compound & symmetry & functional & result \\
\hline
InSi₂PO₈ & I4̄m2, #119 & PET-MAD-S 1.6 (machine-learned potential) & volume of the unit cell (24 atoms) 231.4 Å³; volume per atom 9.641 Å³ \\
HfSiS & P4/nmm, #129 & PET-OMat-S+D3(BJ) (machine-learned potential) & conventional cell volume 97.03 Å³; number of atoms in the cell 6; volume per atom 16.17 Å³ \\